First-principles data

Fe2Mn2GeP in P-6, No. 174
functional: r²SCAN
magnetic moment: 9.32 μB per formula unit

FeY2BiO6 in R3, No. 146
functional: r2SCANh
remark: not the ground state
total magnetic moment per formula unit: 5.0 μB

SmNiO3 in Pnma
functional: GGA-PBE
remark: 4f moments left out
net magnetic moment: 0.96 μB per formula unit

Sn2Cr in P6_222, No. 180
functional: AM05
remark: another spin order may be lower
net magnetic moment per f.u.: 3.47 μB

ZnMg3S4 in Cmmm, No. 65
functional: r2SCAN+rVV10
total magnetic moment per formula unit: 0.00 μB

Li6GeSi in Imma, No. 74
functional: r²SCAN
net magnetic moment per f.u.: 0.00 μB

PbMn in P2_13, No. 198
functional: GGA-PBEsol
remark: another spin order may be lower
total magnetic moment: 3.08 μB/formula unit

UGdO4 in I4_1/amd, No. 141
functional: GGA-PBE
magnetic moment per formula unit: 6.0 μB

HgLi2O2 in I4/mmm, No. 139
functional: r²SCAN
net magnetic moment: 0.00 μB per formula unit

Fe4RhAl5 in Pmmm
functional: r²SCAN
total spin moment: 0.00 μB per formula unit

MgTi(BO3)2 in R-3
functional: r²SCAN
magnetic moment per formula unit: 0.00 μB

MgCoZn in Imma
functional: r²SCAN
total spin moment: 0.00 μB per formula unit